First-principles data

Formula, Symmetry, Functional, Remark, Result
V3W, #225, HSE06, -, calculated electronic band gap 0.00 eV
Y2NbC2, C2/c, r²SCAN, "metallic, and in good metals electrons carry most of the heat", bulk/shear modulus ratio 1.40; longitudinal sound velocity 6.42 km/s; sound velocity v_T (shear mode) 3.89 km/s; average acoustic velocity 4.30 km/s; Debye temperature T_D 493 K; amorphous limit of the lattice thermal conductivity 1.2 W/(m K)